Computed values

Q: What does r2SCAN give for AuGa8Pd2 [#12]?
A: The number of 4d electrons per palladium atom in filled states is 9.2, the occupied Pd 4d band center relative to the Fermi level is -4.09 eV, the number of 5d electrons per gold atom in filled states is 9.5, the occupied Au 5d band center relative to the Fermi level is -5.37 eV, the number of 4s electrons per gallium atom in filled states is 1.1 and the occupied Ga 4s band center relative to the Fermi level is -6.36 eV.

Q: What does r2SCAN give for Al3NiSn2Y3 [#189]?
A: The number of 5s electrons per tin atom in filled states is 1.2, the occupied Sn 5s band center relative to the Fermi level is -8.05 eV, the number of 5p electrons per tin atom in filled states is 3.0 and the occupied Sn 5p band center relative to the Fermi level is -2.79 eV.

Task: estimate the r2SCAN+rVV10 result for C6H12PN3S [#160].
Answer: number of 2p electrons per carbon atom in filled states 2.9, mean energy of the filled carbon 2p states measured from the valence band edge -6.08 eV, number of 1s electrons per hydrogen atom in filled states 0.7, mean energy of the filled hydrogen 1s states measured from the valence band edge -6.02 eV, number of 3p electrons per phosphorus atom in filled states 2.2 and mean energy of the filled phosphorus 3p states measured from the valence band edge -5.11 eV

Q: What does r2SCAN give for B4MoY [#55]?
A: The number of 4d electrons per yttrium atom in filled states is 2.0, the mean energy of the filled yttrium 4d states measured from the valence band edge is -3.55 eV, the number of 4d electrons per molybdenum atom in filled states is 5.0, the mean energy of the filled molybdenum 4d states measured from the valence band edge is -3.06 eV, the number of 2p electrons per boron atom in filled states is 2.5 and the mean energy of the filled boron 2p states measured from the valence band edge is -4.18 eV.